DFT results

formula; space group; theory; result
KNaPdCl6; No. 149; r2SCAN+rVV10; "Bader volume averaged over K sites 21.7 Å^3; Bader volume averaged over Na sites 8.9 Å^3; Bader volume averaged over Pd sites 12.6 Å^3; Bader volume averaged over Cl sites 32.7 Å^3"
VW2; No. 69; DFT (r2SCAN); "Bader volume averaged over V sites 11.1 Å^3; Bader volume averaged over W sites 17.0 Å^3"
FrPN2; C2/c; DFT (r2SCAN); "Bader volume averaged over Fr sites 40.1 Å^3; Bader volume averaged over P sites 3.9 Å^3; Bader volume averaged over N sites 19.6 Å^3"
Rb2Cd2PoO6; No. 12; DFT (r2SCAN); "Bader volume averaged over Rb sites 24.5 Å^3; Bader volume averaged over Cd sites 15.2 Å^3; Bader volume averaged over Po sites 12.1 Å^3; Bader volume averaged over O sites 15.6 Å^3"
LaRhAsN; No. 129; DFT (r2SCAN); "Bader volume averaged over La sites 20.5 Å^3; Bader volume averaged over Rh sites 17.1 Å^3; Bader volume averaged over As sites 15.1 Å^3; Bader volume averaged over N sites 15.5 Å^3"
CaSb4Te7; No. 164; r2SCAN+rVV10; "Bader volume averaged over Ca sites 14.6 Å^3; Bader volume averaged over Sb sites 25.8 Å^3; Bader volume averaged over Te sites 39.5 Å^3"
Ca3ZnGa3Ge2; No. 189; DFT (r2SCAN); "Bader volume averaged over Ca sites 13.8 Å^3; Bader volume averaged over Zn sites 20.1 Å^3; Bader volume averaged over Ga sites 22.3 Å^3; Bader volume averaged over Ge sites 29.2 Å^3"
Mg6In12Ga; No. 148; DFT (r2SCAN); "Bader volume averaged over Mg sites 8.2 Å^3; Bader volume averaged over In sites 31.7 Å^3; Bader volume averaged over Ga sites 30.5 Å^3"
ordered Zr2Sn0.5Ge0.5C; No. 187; DFT (r2SCAN); "Bader volume averaged over Zr sites 13.9 Å^3; Bader volume averaged over Sn sites 28.7 Å^3; Bader volume averaged over Ge sites 24.6 Å^3; Bader volume averaged over C sites 14.9 Å^3"
La3InSn6; No. 65; DFT (r2SCAN); "Bader volume averaged over La sites 23.8 Å^3; Bader volume averaged over In sites 25.5 Å^3; Bader volume averaged over Sn sites 31.8 Å^3"
La3Al4Ge4; C2/m; DFT (r2SCAN); "Bader volume averaged over La sites 23.6 Å^3; Bader volume averaged over Al sites 14.9 Å^3; Bader volume averaged over Ge sites 29.6 Å^3"
Zr2FeAs; No. 11; DFT (r2SCAN); "Bader volume averaged over Zr sites 15.4 Å^3; Bader volume averaged over Fe sites 19.0 Å^3; Bader volume averaged over As sites 22.8 Å^3"